Computed values

1. SbPF<sub>6</sub> (Pm, no. 6): HSE06 computed direct band gap 6.30 eV, computed energy gap including spin-orbit interaction 6.07 eV, computed direct gap E<sub>g</sub>,dir with spin-orbit coupling included 6.16 eV